{"compound": "tetrahedrite Cu12Sb4S13", "method": "optB86b-vdW", "unit cell volume (Z = 2) [Å³]": 1094}
{"compound": "In2PSb", "space_group": "P3m1", "method": "PET-OMat-S (machine-learned potential)", "unit cell volume (4 atoms) [Å³]": 125.6}
{"compound": "Pb2Zn5S7", "space_group": "R3m", "method": "r2SCAN+rVV10", "unit cell volume (hexagonal axes) [Å³]": 948.7, "number of formula units Z": 3}
{"compound": "W2Mo", "space_group": "Cmmm", "method": "r²SCAN", "unit cell volume (12 atoms) [Å³]": 189.8}